Computed values

| crystal | space group | theory | result |
|---|---|---|---|
| CdMgS₂ | P-4m2 | r²SCAN | 11 component of the elastic stiffness tensor in Voigt notation 91.9 GPa; 12 component of the elastic stiffness tensor in Voigt notation 35.6 GPa; 13 component of the elastic stiffness tensor in Voigt notation 53.2 GPa; 33 component of the elastic stiffness tensor in Voigt notation 72.1 GPa; 44 component of the elastic stiffness tensor in Voigt notation 28.4 GPa; 66 component of the elastic stiffness tensor in Voigt notation 10.9 GPa |
| Hf5Te4 | I4/m | r²SCAN | 16 component of the elastic stiffness tensor in Voigt notation 6.4 GPa |
| Al₇Pt₁₆Zr₆ | Fm-3m | r²SCAN | 11 component of the elastic stiffness tensor in Voigt notation 320 GPa; 12 component of the elastic stiffness tensor in Voigt notation 140 GPa; 44 component of the elastic stiffness tensor in Voigt notation 71.2 GPa |
| AsAu₂PSr₂ | P-6m2 | r²SCAN | 11 component of the elastic stiffness tensor in Voigt notation 153 GPa; 12 component of the elastic stiffness tensor in Voigt notation 62.8 GPa; 13 component of the elastic stiffness tensor in Voigt notation 28.3 GPa; 33 component of the elastic stiffness tensor in Voigt notation 89.5 GPa; 44 component of the elastic stiffness tensor in Voigt notation 31.0 GPa |
| barium borophosphate | P3₂21 | r²SCAN | 11 component of the elastic stiffness tensor in Voigt notation 147 GPa; 12 component of the elastic stiffness tensor in Voigt notation 59.6 GPa; 13 component of the elastic stiffness tensor in Voigt notation 40.4 GPa; 33 component of the elastic stiffness tensor in Voigt notation 238 GPa; 44 component of the elastic stiffness tensor in Voigt notation 36.3 GPa; 14 component of the elastic stiffness tensor in Voigt notation -4.3 GPa |
| Cr₂V₄W₃ | C2/m | r²SCAN | 44 component of the elastic stiffness tensor in Voigt notation 118 GPa; 55 component of the elastic stiffness tensor in Voigt notation 51.7 GPa; 66 component of the elastic stiffness tensor in Voigt notation 60.3 GPa; 15 component of the elastic stiffness tensor in Voigt notation -8.5 GPa; 25 component of the elastic stiffness tensor in Voigt notation 8.2 GPa; 35 component of the elastic stiffness tensor in Voigt notation -13.4 GPa |
| AlBa₃O₄ | Pnma | r²SCAN | 11 component of the elastic stiffness tensor in Voigt notation 101 GPa; 12 component of the elastic stiffness tensor in Voigt notation 44.9 GPa; 13 component of the elastic stiffness tensor in Voigt notation 36.8 GPa; 22 component of the elastic stiffness tensor in Voigt notation 122 GPa; 23 component of the elastic stiffness tensor in Voigt notation 52.8 GPa; 33 component of the elastic stiffness tensor in Voigt notation 86.0 GPa |
| Ca2YPt | Amm2 | r²SCAN | 11 component of the elastic stiffness tensor in Voigt notation 83.5 GPa; 12 component of the elastic stiffness tensor in Voigt notation 37.4 GPa; 13 component of the elastic stiffness tensor in Voigt notation 20.2 GPa; 22 component of the elastic stiffness tensor in Voigt notation 66.0 GPa; 23 component of the elastic stiffness tensor in Voigt notation 22.6 GPa; 33 component of the elastic stiffness tensor in Voigt notation 39.7 GPa |
| α-SeTi₂ | - | r²SCAN | 11 component of the elastic stiffness tensor in Voigt notation 241 GPa; 12 component of the elastic stiffness tensor in Voigt notation 80.2 GPa; 13 component of the elastic stiffness tensor in Voigt notation 82.2 GPa; 22 component of the elastic stiffness tensor in Voigt notation 228 GPa; 23 component of the elastic stiffness tensor in Voigt notation 96.9 GPa; 33 component of the elastic stiffness tensor in Voigt notation 212 GPa |
| TaZn₅ | Cmmm | r²SCAN | 11 component of the elastic stiffness tensor in Voigt notation 199 GPa; 12 component of the elastic stiffness tensor in Voigt notation 107 GPa; 13 component of the elastic stiffness tensor in Voigt notation 63.6 GPa; 22 component of the elastic stiffness tensor in Voigt notation 170 GPa; 23 component of the elastic stiffness tensor in Voigt notation 92.4 GPa; 33 component of the elastic stiffness tensor in Voigt notation 212 GPa |
| Ga₂SeTe₃Zn | P1 | r2SCAN+rVV10 | 24 component of the elastic stiffness tensor in Voigt notation 3.3 GPa; 25 component of the elastic stiffness tensor in Voigt notation 0.5 GPa; 26 component of the elastic stiffness tensor in Voigt notation 3.2 GPa; 34 component of the elastic stiffness tensor in Voigt notation 3.0 GPa; 35 component of the elastic stiffness tensor in Voigt notation -3.6 GPa; 36 component of the elastic stiffness tensor in Voigt notation 0.0 GPa |
| CdC4N2H4Cl2 | C2/m | r2SCAN+rVV10 | 11 component of the elastic stiffness tensor in Voigt notation 37.1 GPa; 12 component of the elastic stiffness tensor in Voigt notation 6.3 GPa; 13 component of the elastic stiffness tensor in Voigt notation 16.0 GPa; 22 component of the elastic stiffness tensor in Voigt notation 96.9 GPa; 23 component of the elastic stiffness tensor in Voigt notation 9.1 GPa; 33 component of the elastic stiffness tensor in Voigt notation 40.2 GPa |
| AsPS₂Y₄ | P2/m | r²SCAN | 44 component of the elastic stiffness tensor in Voigt notation 76.8 GPa; 55 component of the elastic stiffness tensor in Voigt notation 75.7 GPa; 66 component of the elastic stiffness tensor in Voigt notation 61.3 GPa; 15 component of the elastic stiffness tensor in Voigt notation -24.1 GPa; 25 component of the elastic stiffness tensor in Voigt notation 21.7 GPa; 35 component of the elastic stiffness tensor in Voigt notation -0.3 GPa |
| AgAuCa₂ | Amm2 | r²SCAN | 44 component of the elastic stiffness tensor in Voigt notation 17.3 GPa; 55 component of the elastic stiffness tensor in Voigt notation 25.2 GPa; 66 component of the elastic stiffness tensor in Voigt notation 24.8 GPa |
| CsAuCl4 | C2/c | r2SCAN+rVV10 | 44 component of the elastic stiffness tensor in Voigt notation 7.7 GPa; 55 component of the elastic stiffness tensor in Voigt notation 2.6 GPa; 66 component of the elastic stiffness tensor in Voigt notation 5.9 GPa; 15 component of the elastic stiffness tensor in Voigt notation -4.2 GPa; 25 component of the elastic stiffness tensor in Voigt notation -0.9 GPa; 35 component of the elastic stiffness tensor in Voigt notation 0.4 GPa |
| B₈Cr₂ScY | Pmc2₁ | r²SCAN | 11 component of the elastic stiffness tensor in Voigt notation 412 GPa; 12 component of the elastic stiffness tensor in Voigt notation 72.4 GPa; 13 component of the elastic stiffness tensor in Voigt notation 66.0 GPa; 22 component of the elastic stiffness tensor in Voigt notation 516 GPa; 23 component of the elastic stiffness tensor in Voigt notation 84.3 GPa; 33 component of the elastic stiffness tensor in Voigt notation 526 GPa |
| olivine-type lithium magnesium orthophosphate | - | r²SCAN | 44 component of the elastic stiffness tensor in Voigt notation 53.5 GPa; 55 component of the elastic stiffness tensor in Voigt notation 68.2 GPa; 66 component of the elastic stiffness tensor in Voigt notation 67.5 GPa |
| C11H9CuIN3O | P-1 | r2SCAN+rVV10 | 44 component of the elastic stiffness tensor in Voigt notation 2.7 GPa; 55 component of the elastic stiffness tensor in Voigt notation 11.0 GPa; 66 component of the elastic stiffness tensor in Voigt notation 4.3 GPa; 14 component of the elastic stiffness tensor in Voigt notation -4.3 GPa; 15 component of the elastic stiffness tensor in Voigt notation 4.4 GPa; 16 component of the elastic stiffness tensor in Voigt notation -1.9 GPa |
| Pd₃Pt₃Zn₂ | Pmmm | r²SCAN | 44 component of the elastic stiffness tensor in Voigt notation 68.7 GPa; 55 component of the elastic stiffness tensor in Voigt notation 78.5 GPa; 66 component of the elastic stiffness tensor in Voigt notation 62.0 GPa |
| LaIrPt | Imma | r²SCAN | 11 component of the elastic stiffness tensor in Voigt notation 256 GPa; 12 component of the elastic stiffness tensor in Voigt notation 118 GPa; 13 component of the elastic stiffness tensor in Voigt notation 139 GPa; 22 component of the elastic stiffness tensor in Voigt notation 273 GPa; 23 component of the elastic stiffness tensor in Voigt notation 137 GPa; 33 component of the elastic stiffness tensor in Voigt notation 241 GPa |
| Sc5HfAl4 | P4/mmm | r²SCAN | 11 component of the elastic stiffness tensor in Voigt notation 116 GPa; 12 component of the elastic stiffness tensor in Voigt notation 54.3 GPa; 13 component of the elastic stiffness tensor in Voigt notation 77.5 GPa; 33 component of the elastic stiffness tensor in Voigt notation 86.3 GPa; 44 component of the elastic stiffness tensor in Voigt notation 96.4 GPa; 66 component of the elastic stiffness tensor in Voigt notation 81.3 GPa |
| NaNbS6 | Cc | r²SCAN | 46 component of the elastic stiffness tensor in Voigt notation -3.2 GPa |
| o-silicon monophosphide | - | r2SCAN+rVV10 | 44 component of the elastic stiffness tensor in Voigt notation 16.4 GPa; 55 component of the elastic stiffness tensor in Voigt notation 8.9 GPa; 66 component of the elastic stiffness tensor in Voigt notation 43.5 GPa |
| AlFe₈Nb₂Ta | P3m1 | r²SCAN | 11 component of the elastic stiffness tensor in Voigt notation 300 GPa; 12 component of the elastic stiffness tensor in Voigt notation 105 GPa; 13 component of the elastic stiffness tensor in Voigt notation 94.1 GPa; 33 component of the elastic stiffness tensor in Voigt notation 319 GPa; 44 component of the elastic stiffness tensor in Voigt notation 72.2 GPa; 14 component of the elastic stiffness tensor in Voigt notation 0.9 GPa |